DFT results

Ca2Ag3InGa4 (space group P-4m2) was studied in DFT-r2SCAN, where its electronic density of states at the Fermi level N(E<sub>F</sub>) equals 0.40 per eV per atom. Within DFT-r2SCAN, BaSn (space group I41/amd) is found to have an electronic density of states at the Fermi level N(E<sub>F</sub>) of 0.23 per eV per atom. Within DFT-r2SCAN, B<sub>2</sub>Fe<sub>5</sub>P (space group I4/mcm, #140) is found to have an electronic density of states at the Fermi level N(E<sub>F</sub>) of 0.57 per eV per atom. BaCuF<sub>6</sub> (space group R-3m, #166) was studied in DFT-r2SCAN, where its electronic density of states at the Fermi level N(E<sub>F</sub>) equals 0.36 per eV per atom. Within DFT-r2SCAN, EuMo<sub>6</sub>S<sub>8</sub> (space group R-3, #148) is found to have an electronic density of states at the Fermi level N(E<sub>F</sub>) of 0.72 per eV per atom. As<sub>2</sub>NiRh<sub>3</sub> (space group Ibam, #72) was studied in DFT-r2SCAN, where its electronic density of states at the Fermi level N(E<sub>F</sub>) equals 0.44 per eV per atom. Within DFT-r2SCAN, Hf2CuB2 (space group Cmmm) is found to have an electronic density of states at the Fermi level N(E<sub>F</sub>) of 0.35 per eV per atom. Within r2SCAN+rVV10, K<sub>2</sub>Pa<sub>2</sub>Se<sub>6</sub>U (space group C2/m, #12) is found to have an electronic density of states at the Fermi level N(E<sub>F</sub>) of 0.23 per eV per atom. Within DFT-r2SCAN, C<sub>3</sub>O<sub>2</sub>Ti<sub>6</sub> (space group C2/m, #12) is found to have an electronic density of states at the Fermi level N(E<sub>F</sub>) of 0.31 per eV per atom. Al<sub>11</sub>NiTi<sub>4</sub> (space group P4mm, #99) was studied in DFT-r2SCAN, where its electronic density of states at the Fermi level N(E<sub>F</sub>) equals 0.32 per eV per atom. Within DFT-r2SCAN, Sc2IrPtGa4 (space group Amm2) is found to have an electronic density of states at the Fermi level N(E<sub>F</sub>) of 0.49 per eV per atom. Within DFT-r2SCAN, Hf2Ni (space group I4/mcm) is found to have an electronic density of states at the Fermi level N(E<sub>F</sub>) of 0.65 per eV per atom. Cu<sub>5</sub>NiZn<sub>4</sub> (space group P4/mmm, #123) was studied in DFT-r2SCAN, where its electronic density of states at the Fermi level N(E<sub>F</sub>) equals 0.31 per eV per atom. Al<sub>2</sub>Mg<sub>2</sub>Pt<sub>3</sub> (space group R-3m, #166) was studied in DFT-r2SCAN, where its electronic density of states at the Fermi level N(E<sub>F</sub>) equals 0.20 per eV per atom. Within DFT-r2SCAN, GaInLa (space group Imma, #74) is found to have an electronic density of states at the Fermi level N(E<sub>F</sub>) of 0.47 per eV per atom. Within DFT-r2SCAN, CaCr<sub>6</sub>Ge<sub>6</sub> (space group Amm2, #38) is found to have an electronic density of states at the Fermi level N(E<sub>F</sub>) of 0.27 per eV per atom. Within DFT-r2SCAN, AlGaNiRh (space group Pmmm, #47) is found to have an electronic density of states at the Fermi level N(E<sub>F</sub>) of 0.42 per eV per atom. BCuInIr<sub>2</sub> (space group P4/mmm, #123) was studied in DFT-r2SCAN, where its electronic density of states at the Fermi level N(E<sub>F</sub>) equals 0.18 per eV per atom. Au<sub>3</sub>LaPt<sub>2</sub> (space group Imm2, #44) was studied in DFT-r2SCAN, where its electronic density of states at the Fermi level N(E<sub>F</sub>) equals 0.18 per eV per atom. Sc2MnNiGa4 (space group Amm2) was studied in DFT-r2SCAN, where its electronic density of states at the Fermi level N(E<sub>F</sub>) equals 0.31 per eV per atom. Within DFT-r2SCAN, AuLaNiSi<sub>2</sub> (space group I-4m2, #119) is found to have an electronic density of states at the Fermi level N(E<sub>F</sub>) of 0.43 per eV per atom. Ag<sub>8</sub>InZn<sub>4</sub> (space group C2/m, #12) was studied in DFT-r2SCAN, where its electronic density of states at the Fermi level N(E<sub>F</sub>) equals 0.24 per eV per atom. Within DFT-r2SCAN, Au<sub>2</sub>Ba<sub>5</sub>Zn<sub>5</sub> (space group C2/m, #12) is found to have an electronic density of states at the Fermi level N(E<sub>F</sub>) of 0.65 per eV per atom. Within DFT-r2SCAN, La<sub>6</sub>RuZn<sub>5</sub> (space group Immm, #71) is found to have an electronic density of states at the Fermi level N(E<sub>F</sub>) of 0.75 per eV per atom.